Ba2OTe in P4/nmm, #129, F_Te defect by r2SCAN+rVV10 with HSE06 band edges => unpaired electrons (charge +1) 0.00, unpaired electrons (charge 0) 1
lithium gallium tungsten oxide LiGaW2O8 in P2/c, #13, Tb_Li defect by r2SCAN with HSE06 band edges => unpaired electrons outside 4f shells (charge +2) 0.00, unpaired electrons outside 4f shells (charge +1) 1, unpaired electrons outside 4f shells (charge 0) 2
TiFeRuIr intermetallic in F-43m, #216 by r²SCAN => log moment slope with log volume 0.36, hydrostatic bulk modulus 240 GPa
magnesium scandium titanium sulfide Mg2Sc3TiS8 in R-3m, #166 by r²SCAN => Curie Weiss temperature 9.4 K
monoclinic tungstic oxide in P2_1/c, #14, under biaxial strain of +1% in the (010) plane by PBEsol => mean electron mass 0.37 m_e; vs experiment: unstrained WO3 (P21/c): electron mass = 0.9 m_e (298 K, approximate value)
cerium niobium tungsten nitride Ce2NbWN6 in P2_1/c, #14 by r²SCAN => field gradient Vzz (Nb) -3.10 ×10²¹ V/m², field gradient's asymmetry (Nb) 0.58, quadrupole coupling size (Nb) 24.0 MHz, highest NQR line (Nb) 3.88 MHz, field gradient Vzz (W) -8.59 ×10²¹ V/m², field gradient's asymmetry (W) 0.46
strontium nickel oxide Sr3NiO5 in Pnma, #62 by r2SCAN+U => density 5.17 g/cm³, energy above competing phases 107 meV/atom
strontium yttrium scandium telluride SrYScTe4 in P2/m, #10, p-type carriers by r2SCAN + spin-orbit coupling (remark: The undoped crystal's own electrons and holes change the coefficient by 10 μV/K or more up to 10¹⁸ per cm³ at 600 K and up to 10¹⁹ at 900 K, and the second set's often at heavier doping and lower temperature too. Those values hang on the gap, and on giving electrons and holes the same relaxation time. r2SCAN usually makes a gap too narrow. HSE06 gives these bands a gap of 0.73 eV) => highest power factor over relaxation time (300 K) 2.8 ×10¹⁰ W/(m K² s), highest power factor over relaxation time (600 K) 9.4 ×10¹⁰ W/(m K² s), highest power factor over relaxation time (900 K) 17 ×10¹⁰ W/(m K² s)
Zr2Be17 intermetallic in R-3m, #166 by r²SCAN => volume 9.4 Å³/atom
NaAgIn2Se3Te in P1, #1 by HSE06 => highest zone-centre vibration of the computed cell 208.7 cm⁻¹
BaMg2Ni intermetallic in Cmcm, #63 by r²SCAN => states at the Fermi level 0.65 per eV per atom
P21/c ZnAs2(100) on I-42d CaGeN2(001) by r2SCAN+rVV10 with HSE06 band edges => valence offset (film less substrate) 0.94 eV, conduction offset (film less substrate) -2.19 eV
Fe2Co3Ga intermetallic in P-3m1, #164 by r²SCAN => density 8.67 g/cm³, cohesive energy 4.64 eV/atom, states at Fermi level 0.189 per eV per atom
cobalt platinum palladium silicide CoPt2PdSi4 in Pm, #6 by LDA => energy of formation -0.70 eV/atom
Y2Ti2Ge2N in I4/mmm, #139 by r²SCAN => interband ε2 (0.5 eV) 28, interband ε2 (0.75 eV) 16, interband ε2 (1 eV) 21, interband ε2 (1.25 eV) 21, interband ε2 (1.5 eV) 18, interband ε2 (2 eV) 17
chalcopyrite BeSnAs2(116) surface by r²SCAN => surface energy 0.90 J/m2
P42/mnm MoO2(101) on R-3m As(0001) by r2SCAN+rVV10 => work of separation 0.866 J/m², shortest distance across 2.60 Å
ErZn12 intermetallic in I4/mmm, #139, (110) face, top layer a half layer of Zn, then 2 Zn and 2 Zn by r²SCAN => work function 4.43 eV
KBaHfWO6(211) surface in F-43m, #216 by r2SCAN+rVV10 => surface energy 1.67 J/m2
CrMnFe intermetallic in P3m1, #156 by r²SCAN => site moments (Cr) -1.97 μB, site moments (Mn) 3.15 μB, site moments (Fe) 2.72 μB
NbW4VC6 in P-6m2 by PBEsol => lowest optical phonon at the zone centre (negative if imaginary) 66.71 cm⁻¹, resistivity from phonons at 300 K (in the basal plane) 22.49 μΩ cm, electrons' mean free path at 300 K 5.432 nm
Fe2Rh5Ir5 intermetallic in P-1, #2 by r²SCAN => energy of formation -0.07 eV/atom
terbium oxysulfide (Tb2O2S) in P-3m1, #164 by HSE06 => volume 16.6 Å³/atom
BiMgO3 in Pnma by r²SCAN => states at Fermi level with spin-orbit coupling 0.24 per eV per atom
monoclinic gallia, Li_i defect by HSE06 => net spin moment (charge +1) 0 μB
alpha-vanadia, Cl_O defect, Wyckoff position 4e at (0.25, 0.1, 0.49) by HSE06 (remark: further charges may be stable) => transition level above valence band (+1/0) 2.17 eV, transition level below conduction band (+1/0) 1.10 eV
Y6Rh2Bi in Immm by r²SCAN => mean Bader charge (Y) 1.17 e, mean Bader charge (Rh) -2.53 e, mean Bader charge (Bi) -1.99 e
sodium rubidium thallium fluoride NaRb2TlF6 in R-3, #148, under biaxial strain of -0.75% in the (0001) plane by TM => volume 16.7 Å³/atom
uranium ruthenium silicide U2Ru3Si5 in C2/c, #15 by r²SCAN => net moment 0.00 μB/atom
ordered AuTe0.5S0.5 in Cmc2_1, #36 by r²SCAN (remark: doubtful: it relaxed to a cell whose proportions differ from the given one's by over 8%) => lowest optical phonon at the zone centre (negative if imaginary) 16.82 cm⁻¹
lanthanum gallium telluride LaGaTe2 in P2_1/m, #11 by r2SCAN+rVV10 => energy of formation -1.26 eV/atom
ErGa3 on InP(110) by r2SCAN with HSE06 band edges (remark: this method failed its lab check; 4f levels left out) => electron barrier 0.11 eV, hole barrier 1.23 eV